First-principles data

crystal, symmetry, theory, remark, result
Ba9Ge4O, I4/m, r2SCAN + SOC, "The undoped crystal's own electrons and holes change the coefficient by 10 μV/K or more up to 10¹⁸ per cm³ at 300 K, up to 10²⁰ at 600 K and up to 10²⁰ at 900 K, and the second set's often at heavier doping and lower temperature too. Those values, of which some even have their sign reversed, hang on the gap, and on giving electrons and holes the same relaxation time. r2SCAN usually makes a gap too narrow. HSE06 gives these bands a gap of 0.39 eV", intrinsic Saa(300 K) -387 μV K⁻¹; intrinsic Saa(600 K) -242 μV K⁻¹; intrinsic Saa(900 K) -190 μV K⁻¹; intrinsic c-axis thermopower at 300 K -237 μV K⁻¹; intrinsic c-axis thermopower at 600 K -165 μV K⁻¹; intrinsic c-axis thermopower at 900 K -106 μV K⁻¹
LiSrAs, Pnma, r2SCAN + SOC, -, intrinsic Saa(900 K) 248 μV K⁻¹; undoped thermopower at 900 K with ∇T along b -383 μV K⁻¹; intrinsic c-axis thermopower at 900 K 115 μV K⁻¹